Simulation summary

| compound | symmetry | method | remark | result |
|---|---|---|---|---|
| Rb2NiVCl6 | Fm-3m | r²SCAN+U | - | volume of the conventional unit cell (Z = 4) 967.6 Å³ |
| WRhPtNi | I-4m2 | GGA-PBEsol | - | volume of the conventional unit cell (Z = 2) 108.3 Å³ |
| HgPbF6 | R-3 | LDA | doubtful: it relaxed to a cell whose proportions differ from the given one's by over 8% | volume of the conventional unit cell (hexagonal axes, Z = 3) 344.9 Å³; volume per atom 14.37 Å³ |
| Pd3PtAg4 | C222 | PET-MAD-S 1.6 (machine-learned potential) | - | volume of the conventional unit cell (Z = 2) 257.1 Å³ |